HSE06 hybrid DFT gives PdPtH6 (palladium platinum hydride) in R-3 a theoretical energy band gap of 0.00 eV.
r2SCAN meta-GGA predicts that intermetallic Ta3Mo in Pmma has an elastic tensor component C44 of 74.1 GPa, an elastic tensor component C55 of 80.6 GPa and an elastic tensor component C66 of 49.7 GPa.
r2SCAN + SOC gives electron transport in enargite-type Cu3SbS4 (remark: The undoped crystal's own electrons and holes change the coefficient by 10 μV/K or more up to 10¹⁹ per cm³ at 300 K, up to 10²⁰ at 600 K and up to 10²¹ at 900 K, and the second set's often at heavier doping and lower temperature too. Those values hang on the gap, and on giving electrons and holes the same relaxation time. r2SCAN usually makes a gap too narrow. HSE06 gives these bands a gap of 0.49 eV) a Seebeck coefficient (1e+18 cm⁻³ doping, 900 K) of -7 μV/K, a Seebeck coefficient (1e+19 cm⁻³ doping, 900 K) of -11 μV/K, a Seebeck coefficient (1e+20 cm⁻³ doping, 900 K) of -45 μV/K and a Seebeck coefficient (1e+21 cm⁻³ doping, 900 K) of -108 μV/K.
r2SCAN + SOC predicts that AgPtAsS2 in Cmc21 (remark: The undoped crystal's own electrons and holes change the coefficient by 10 μV/K or more up to 10¹⁸ per cm³ at 300 K, up to 10¹⁹ at 600 K and up to 10²⁰ at 900 K, and the second set's often at heavier doping and lower temperature too. Those values, of which some even have their sign reversed, hang on the gap, and on giving electrons and holes the same relaxation time. r2SCAN usually makes a gap too narrow. HSE06 gives these bands a gap of 0.69 eV) has a σ/τ at zero doping and T = 300 K of 0.029 ×10¹⁸ per Ω m s, a σ/τ at zero doping and T = 600 K of 0.63 ×10¹⁸ per Ω m s and a σ/τ at zero doping and T = 900 K of 2.4 ×10¹⁸ per Ω m s.
r2SCAN meta-GGA gives BaAu2Al in Pnma an absorption cross section per particle volume (C_abs/V) for a small sphere immersed in water, 400 to 700 nm of 27 μm²/μm³ and an absorption cross section per particle volume (C_abs/V) for a small sphere immersed in water, 700 to 1350 nm of 5.6 μm²/μm³.
r2SCAN+rVV10 gives H9Si3N in P-1 a volumetric mass density of 1.20 g/cm^3.
r2SCAN meta-GGA gives Ti2Zn3 in I4/mmm a bulk modulus B_0 of 113 GPa.
r2SCAN meta-GGA predicts that Li5Mn4Ga5CrTe15 in Cm has a cell volume per atom of 30.4 Å^3/atom.